Formula	Space group	System	Method	Remark	Result
Ga2TeS	C2/m	sheet, 1 layer	PET-OMAD-S+D3(BJ) (machine-learned potential)	-	cleavage energy 0.43 J/m2
AgInZrS4	Imma	electrons	r2SCAN with spin–orbit coupling	The undoped crystal's own electrons and holes change the coefficient by 10 μV/K or more up to 10¹⁸ per cm³ at 900 K, and the second set's often at heavier doping and lower temperature too. Those values hang on the gap, and on giving electrons and holes the same relaxation time. r2SCAN usually makes a gap too narrow. HSE06 gives these bands a gap of 1.45 eV	Seebeck coefficient at 300 K and a carrier concentration of 1e+18 cm⁻³ -383 uV/K; Seebeck coefficient at 300 K and a carrier concentration of 1e+19 cm⁻³ -196 uV/K; Seebeck coefficient at 300 K and a carrier concentration of 1e+20 cm⁻³ -66 uV/K; Seebeck coefficient at 300 K and a carrier concentration of 1e+21 cm⁻³ -52 uV/K
Y3Pt7Ag2	R-3m	-	r²SCAN	-	Fermi-level density of states 0.58 per eV per atom
Y₂ZnS	Cmcm	-	r²SCAN	-	interband contribution to ε_2 at 0.5 eV 44; interband contribution to ε_2 at 0.75 eV 50; interband contribution to ε_2 at 1 eV 32; interband contribution to ε_2 at 1.25 eV 22; interband contribution to ε_2 at 1.5 eV 19; interband contribution to ε_2 at 2 eV 8.0